Computed values

Q: What does HSE06 give for In7Ga24IrO48 [P1, No. 1]?
A: The unit cell volume is 905.6 Å³ and the number of atoms in the cell is 80.

Q: What does r²SCAN give for ordered In0.5Ga0.5As0.25Sb0.75 [Pmm2, No. 25]?
A: The cell volume is 242.6 Å³ and the number of atoms in the cell is 8.

Task: estimate the r²SCAN result for AgFe3CrSe5 [Cm].
Answer: unit cell volume (Z = 2) 440.0 Å³

Q: What does PBE give for HfCo2Ge2 [I4/mmm, No. 139]?
A: The unit cell volume is 145.6 Å³ and the number of atoms in the cell is 10.

Task: estimate the r²SCAN result for Cr2PdAu8 [Immm].
Answer: cell volume V (22 atoms) 384.1 Å³

Task: estimate the r²SCAN result for Hf2O [P-3m1, No. 164].
Answer: unit cell volume 45.66 Å³ and number of atoms in the cell 3

Task: estimate the PET-OMat-S (machine-learned potential) result for MgAl [Fd-3m, No. 227].
Answer: unit cell volume 311.6 Å³, number of formula units Z 8 and volume per atom 19.47 Å³

Q: What does CHGNet 0.3.0 (machine-learned potential) give for ordered AgTa0.5Nb0.5O3 [R3, No. 146]?
A: The unit cell volume (hexagonal axes, 30 atoms) is 382.1 Å³ and the volume per atom is 12.74 Å³.

Task: estimate the r2SCAN+rVV10 result for HfWO5 [Cc, No. 9].
Answer: unit cell volume (Z = 20) 1680 Å³

Task: estimate the PET-OMAD-S (machine-learned potential) result for rock-salt NaBr [Fm-3m].
Answer: cell volume (Z = 4) 208.9 Å³

Q: What does MACE-MPA-0 (machine-learned potential) give for CaAg5 [F-43m, No. 216]?
A: The cell volume (Z = 4) is 499.5 Å³.

Q: What does PBEsol give for LaNi [Cmcm, No. 63]?
A: The volume of the conventional unit cell is 173.4 Å³, the number of atoms in the cell is 8 and the volume per atom is 21.68 Å³.

Q: What does PET-MAD-S 1.6 (machine-learned potential) give for ScGa2BN4 [P3m1]?
A: The cell volume is 86.93 Å³ and the number of formula units Z is 1.

Q: What does PBE give for Cu2MnSnSe4 [Amm2, No. 38]?
A: The volume of the unit cell is 389.0 Å³ and the number of formula units Z is 2.

Task: estimate the PET-MAD-S 1.6 (machine-learned potential) result for RbBa2TlI6 [R3].
Answer: cell volume (hexagonal axes, Z = 3) 1610 Å³

Q: What does PBEsol give for ordered Zr0.25Hf0.75Si [Pc, No. 7]?
A: The unit cell volume is 269.3 Å³ and the number of atoms in the cell is 16.

Task: estimate the PBEsol result for Ru4Ni3 [I4/mmm, No. 139].
Answer: volume of the unit cell (Z = 2) 170.6 Å³

Task: estimate the PET-OMat-S+D3(BJ) (machine-learned potential) result for Al2GaAs3 [Cc].
Answer: unit cell volume (24 atoms) 547.9 Å³

Task: estimate the r²SCAN result for Be4Se3O [Amm2, No. 38].
Answer: unit cell volume 238.4 Å³, number of formula units Z 2 and volume per atom 14.90 Å³

Q: What does r²SCAN give for NiPtGe2 [P21/m, No. 11]?
A: The cell volume is 119.2 Å³ and the number of formula units Z is 2.

Task: estimate the PBE result for HfNbGeO6 [Imm2, No. 44].
Answer: unit cell volume 189.4 Å³ and number of formula units Z 2

Q: What does vdW-DF3-opt1 give for LaInCN2O2 [P3m1, No. 156]?
A: The volume of the conventional unit cell (Z = 1) is 102.0 Å³.

Q: What does CHGNet 0.3.0 (machine-learned potential) give for Sr2YFe3O9 [P-3m1, No. 164]?
A: The unit-cell volume is 177.2 Å³, the number of atoms in the cell is 15 and the volume per atom is 11.81 Å³.

Q: What does HSEsol give for Mg2HgZn3S6 [P3m1, No. 156]?
A: The volume of the conventional unit cell (12 atoms) is 254.3 Å³.